Calculated properties

According to PBEsol, tantalum zirconium nitride (TaZrN2) [P-62m, #189] has a lowest optical phonon at the zone centre (negative if imaginary) of 132.1 cm⁻¹, a resistivity from phonons at 300 K (in the basal plane) of 18.40 μΩ cm, a resistivity from phonons at 300 K (along c) of 38.22 μΩ cm, an electron-phonon coupling constant λ of 0.401 and an electrons' mean free path at 300 K of 5.324 nm. At the PBEsol level, AlCdRh4TiZn [P4mm, #99] (+3% strain along [001], no Poisson relaxation) shows a theoretical band gap of 0.00 eV. At the r2SCAN+U+rVV10 shifted to the HSE06 gap level, cesium gallium titanium iodide (Cs2GaTiI6) [Immm, #71] shows a direct absorption at 589 nm of 1.2 per μm and an efficiency of an ideal solar cell 0.5 μm thick by direct absorption of 20.0 %. According to r²SCAN, GeSi2 [P2/m, #10] has a lattice constant a of 6.748 Å, a lattice constant b of 3.901 Å and a lattice constant c of 9.542 Å. At the r²SCAN level, SrMg2PtSi [I4mm] shows an interband ε2 (0.5 eV) of 17, an interband ε2 (0.75 eV) of 13, an interband ε2 (1 eV) of 14, an interband ε2 (1.25 eV) of 17, an interband ε2 (1.5 eV) of 21 and an interband ε2 (2 eV) of 18. According to r²SCAN, magnesium rhodium arsenide (MgRh2As) [P4/mmm, #123] has a resistivity times mean free path along worst axis of 16.1 ×10⁻¹⁶ Ω m². At the HSE06 + SOC level, conduction-band electrons in barium indate (Ba2In2O5) [P4/mmm, #123] shows a highest power factor over relaxation time (300 K) of 2.1 ×10¹⁰ W/(m K² s), a highest power factor over relaxation time (600 K) of 5.8 ×10¹⁰ W/(m K² s) and a highest power factor over relaxation time (900 K) of 10 ×10¹⁰ W/(m K² s). According to r²SCAN, CeGdO2Te [I4mm] has a quadrupole coupling size (O) of 0.584 MHz, a highest NQR line (O) of 0.174 MHz, a field gradient Vzz (Te) of -1.74 ×10²¹ V/m² and a field gradient's asymmetry (Te) of 0.10. According to r²SCAN, the (100) face of Pt-In compound PtIn2 [Fm-3m, #225] (Pt-terminated, with 2 In beneath and, on the other side, terminated by 2 In, with Pt beneath) has a mean surface energy of 1.26 J/m² and a mean tensile surface stress averaged over directions of 0.0 N/m. According to rMS-RPBEl, AsCs2PSr2 [P4mm, #99] has a mean electron mass of 0.27 electron masses. At the HSE06 level, InSb3F18 [P-3c1] shows an electronic permittivity of 2.14, a refractive index of 1.46, a birefringence of 0.001, a reflectance below the gap of 0.035 and an electronic polarisability of 19.3 Å³ per formula unit. According to r2SCAN+rVV10, ClFITl3 [P2_1/m, #11] has an electrons per atom (filled shells, Tl 6s) of 1.8, a band centre from the valence band top (filled shells, Tl 6s) of -3.49 eV, an electrons per atom (filled shells, Tl 6p) of 0.8, a band centre from the valence band top (filled shells, Tl 6p) of -2.99 eV, an electrons per atom (filled shells, I 5p) of 5.2 and a band centre from the valence band top (filled shells, I 5p) of -1.14 eV.